Calculated properties

| Compound | Space group | Theory | Result |
|---|---|---|---|
| Cs2TlBaBr6 | P21/c, No. 14 | r2SCAN+rVV10 | Tl spin moment magnitude (with SOC) 0.25 μ_B |
| Hf2TiAl | P4/mmm, No. 123 | DFT-r2SCAN | Ti spin moment magnitude (with SOC) 0.59 μ_B |
| Y3UO7 | Cmcm | r2SCAN+U | U spin moment magnitude (with SOC) 0.79 μ_B; net spin magnetic moment including spin–orbit interaction 0.93 μB per formula unit |
| P3TeO9 | Cc, No. 9 | DFT-r2SCAN | Te spin moment magnitude (with SOC) 0.19 μ_B; net spin magnetic moment including spin–orbit interaction 0.99 μB per formula unit |
| Ti2CuBi3 | P-4m2, No. 115 | DFT-r2SCAN | Ti spin moment magnitude (with SOC) 0.44 μ_B; net spin magnetic moment including spin–orbit interaction 1.09 μB per formula unit |
| CoPd4Pt | C2/m, No. 12 | DFT-r2SCAN | Co spin moment magnitude (with SOC) 2.36 μ_B; Pd spin moment magnitude (with SOC) 0.28 μ_B; Pt spin moment magnitude (with SOC) 0.35 μ_B; net spin magnetic moment including spin–orbit interaction 3.68 μB per formula unit |
| FrCeTe2 | R-3m, No. 166 | r2SCAN+rVV10 | Ce spin moment magnitude (with SOC) 1.04 μ_B |
| CdRuTeO6 | P-31c | DFT-r2SCAN | Ru spin moment magnitude (with SOC) 1.13 μ_B |
| VW2Se4S2 | P3m1 | r2SCAN+rVV10 | V spin moment magnitude (with SOC) 1.01 μ_B; net spin magnetic moment including spin–orbit interaction 1.04 μB per formula unit |
| V3MnIr4 | Cmmm, No. 65 | DFT-r2SCAN | Mn spin moment magnitude (with SOC) 3.27 μ_B; net spin magnetic moment including spin–orbit interaction 0.61 μB per formula unit |
| Pa2SbN2 | I4/mmm | DFT-r2SCAN | Pa spin moment magnitude (with SOC) 0.26 μ_B; net spin magnetic moment including spin–orbit interaction 0.91 μB per formula unit |
| UCm3O7 | Cmcm | r2SCAN+U | U spin moment magnitude (with SOC) 0.81 μ_B |
| Ba4SnSbO | Cmcm | r2SCAN+rVV10 | Sn spin moment magnitude (with SOC) 0.00 μ_B; net spin magnetic moment including spin–orbit interaction 0.00 μB per formula unit |
| PuAgAsO | P4/nmm | DFT-r2SCAN | Pu spin moment magnitude (with SOC) 3.83 μ_B |
| AmCl5 | P-1, No. 2 | r2SCAN+rVV10 | Am spin moment magnitude (with SOC) 5.60 μ_B; net spin magnetic moment including spin–orbit interaction 5.85 μB per formula unit |
| HfMn2 | R-3m, No. 166 | DFT-r2SCAN | Hf spin moment magnitude (with SOC) 0.43 μ_B; Mn spin moment magnitude (with SOC) 2.84 μ_B; net spin magnetic moment including spin–orbit interaction 2.16 μB per formula unit |